Calculated properties

- Al2Se2S (I41md, No. 109): r²SCAN+rVV10 theoretical smallest direct band-gap energy Eg,dir 3.02 eV
- GaAl6P2As5 (R3m): r2SCAN meta-GGA (remark: without LO-TO splitting) top zone-centre optical mode 450 cm^-1
- Au3Zn2 (Fdd2, No. 43): r2SCAN meta-GGA worst-axis ρ0λ 14.7 ×10⁻¹⁶ Ω m²
- B6P2AsSb3 (P3m1, No. 156): optPBE-vdW average volume per atom 15.6 Å3/atom
- Sn3TeSeS (P21/m): r²SCAN+rVV10 effective hole mass parallel to b 0.14 m_0, mh* (10° from a) 0.27 m_0, effective hole mass along a direction tilted 10° from the normal to the a–b plane 2.3 m_0
- Na5Hf2F13 (C2/m, No. 12), Pr_Na, site at 0 0 0, multiplicity 2, Wyckoff letter a: r²SCAN with HSE06 band edges N_unpaired (excluding 4f, q = +2) 0.00, N_unpaired (excluding 4f, q = +1) 1, N_unpaired (excluding 4f, q = 0) 0.00, N_unpaired (excluding 4f, q = -1) 1
- Li5ReO6 (C2/m, No. 12): r2SCAN meta-GGA energy offset between the first and second valence bands 0.02 eV
- Li8PbO6 (R-3), Al on Pb's site: HSE06 hybrid DFT acceptor level (0/-1) above Ev 0.93 eV, acceptor level (0/-1) below Ec 3.16 eV
- KTlSiSe3 (C2/m, No. 12): r2SCAN meta-GGA mass per unit volume 4.57 g cm⁻³, formation energy ΔEcp relative to the most competing phases -6 meV/atom, energy of cohesion 3.39 eV per atom
- Al2HfN (Immm, No. 71): r2SCAN meta-GGA mass per unit volume 7.215 g cm⁻³, average nearest-neighbor distance ⟨dNN⟩ 2.101 Å, a 3.063 Å, b-axis length 4.401 Å, c-axis lattice parameter 8.417 Å, Al-site bond length averaged over the 2 nearest neighbours 2.068 Å
- Mo2Cr3B4 (P21/c, No. 14): r2SCAN meta-GGA stiffness matrix element C46 -13.4 GPa
- NaNbOCl4 (C2): rVV10 lowest zone-center optical phonon frequency (negative if imaginary) -45.91 cm^-1
- MgHfN2 (I41/amd, No. 141): HSE06 hybrid DFT net magnetization 0.00 μ_B/atom
- Cu2FeSn3S8 (R-3m, No. 166), evaluated at temperature T = 300 K: r2SCAN meta-GGA 100 × F_cubic/F_harmonic at classical thermal displacements 19, percentage contribution of four-phonon processes to the scattering of heat-carrying phonons 13, percentage of lattice thermal conductivity from wave-like tunnelling 7
- In2Sc3GaN6 (Pm): DFT (PBEsol) average volume per atom 11.4 Å3/atom
- ScPSe3S (P-1, No. 2), Vac_Se, Wyckoff site 2i, x = 0.12, y = 0.54, z = 0.79: r²SCAN+rVV10 with HSE06 band edges (remark: further charges may be stable) 0–0 transition energy for electron capture starting from charge state +1 1.45 eV, lattice relaxation energy for electron capture by the +1 charge state 0.58 eV, mean phonon energy ħω for electron capture at q = +1 33 meV, lower bound on the Huang–Rhys factor S for electron capture in charge state +1 17.7, classical ΔEb for nonradiative electron capture at charge +1 0.33 eV, peak emission energy Eem for electron capture at charge +1 (if radiative) 0.88 eV
- ZnAlPSe (R3m): r2SCAN meta-GGA average volume per atom 21.5 Å3/atom
- BaAlSn3 (I4mm, No. 107): r2SCAN meta-GGA 5p orbital population per Sn atom (occupied states) 2.8, Sn 5p-band center vs. EF (occupied states) -2.93 eV
- C7H4AgBrO3 (P21/c): r²SCAN+rVV10 2p orbital population per O atom (occupied states) 4.7, mean energy of the filled oxygen 2p states measured from the valence band edge -4.48 eV, 4p orbital population per Br atom (occupied states) 5.0, mean energy of the filled bromine 4p states measured from the valence band edge -2.94 eV
- Ta4CN (C2/m, No. 12): r2SCAN meta-GGA phonon cutoff frequency 678 cm^-1, average phonon frequency 297 cm^-1, Debye temperature ΘD based on the mean phonon frequency ⟨ω⟩ 569 K, maximum phonon gap width Δω_max 295 cm^-1, zero-point vibrational energy 55.2 meV/atom, specific heat capacity at constant volume cV (T = 298 K) 0.162 kJ/(kg K)
- film of ThRh3(110) (Pm-3m) on Co2FeAl(110) (Fm-3m): r²SCAN+rVV10 work of interfacial separation 4.47 J/m2, shortest film–substrate distance 2.46 Å, ΔΦ (ThRh3 relative to Co2FeAl) -0.537 eV
- NaCuTiS3 (Pnma, No. 62), n-type carriers: HSE06+SOC largest ratio of power factor to scattering time at room temperature 12 ×10¹⁰ W/(m K² s), largest ratio of power factor to scattering time at 600 K 20 ×10¹⁰ W/(m K² s), largest ratio of power factor to scattering time at 900 K 27 ×10¹⁰ W/(m K² s)
- Ta3MoSi2 (Cmmm, No. 65): r2SCAN meta-GGA lowest zone-center optical phonon frequency (negative if imaginary) 89.20 cm^-1
- Na3VCl6 (C2, No. 5): r²SCAN+U+rVV10 ⟨μ_spin(V)⟩ including induced moments 2 μB
- Cd4ZnSe2Te3 (R3m, No. 160): Stillinger-Weber (force field) lowest zone-center optical phonon frequency (negative if imaginary) 33.61 cm^-1
- Nb3Zn(110) surface (Pm-3n, No. 223): r2SCAN meta-GGA specific surface energy 2.27 J/m2
- LiBaGdS3 (C2/m, No. 12): r2SCAN meta-GGA theoretical VBM–CBM gap 2.07 eV
- Sc4MgCuGa2 (R-3m): r2SCAN meta-GGA K0 80 GPa
- La2Cu3AuSn4 (P-4m2, No. 115): r2SCAN meta-GGA spectral reflectance R(λ) at 450 nm 53 %, spectral reflectance R(λ) at 550 nm 55 %, spectral reflectance R(λ) at 633 nm 55 %, spectral reflectance R(λ) at 650 nm 55 %
- CaIn2Te4 (I422, No. 97): SCAN (remark: doubtful: it includes the strain energy of another functional's geometry) formation energy per atom -0.73 eV per atom
- URe2 (Cmcm): r2SCAN meta-GGA Bader partial charge averaged over U sites 1.18 e, Bader partial charge averaged over Re sites -0.59 e
- LaIr3AuB (P6/mmm, No. 191): r2SCAN meta-GGA (Vxx − Vyy)/Vzz at the B site 0.00